Simulation summary

In₂Al₃AsP₄ (R3m, rhombohedral) by optB88-vdW -> unit-cell volume (hexagonal axes) 715.5 Å³, number of atoms in the cell 30
CsRbK₂Au₂Sb₂ (Pm, monoclinic) by PBEsol -> unit-cell volume 286.5 Å³, number of formula units Z 1